HSE06 run on LaAg₂GaS₄ (space group I-4) finished: cell volume V (Z = 2) = 407.1 Å³
r2SCAN+D3(BJ) run on AlTe₂ (space group P-1) finished: cell volume V (6 atoms) = 198.5 Å³, volume per atom = 33.08 Å³